When fluorite-type LaH₂ (space group Fm3̄m) (under biaxial strain of +1% in the (001) plane) is calculated with PET-MAD-S 1.6 (machine-learned potential), the lowest Γ-point phonon frequency excluding acoustic modes (imaginary reported as negative) is 775.7 cm^-1. When valentinite (Sb₂O₃) is calculated with r²SCAN, the average effective mass of the heavier carrier is 1.26 m_0 and the electron–hole mass asymmetry (larger mean mass divided by smaller) is 2.18. We ran r²SCAN on orthorhombic ordered Li₃Ge₀.₅Si₀.₅ (space group Imma) and found that its cell volume per atom is 15 A^3/atom. When tetragonal Tl₄SrI₆ (space group P4/mnc) is calculated with r²SCAN+rVV10, the ΔE_f is -1.0 eV per atom.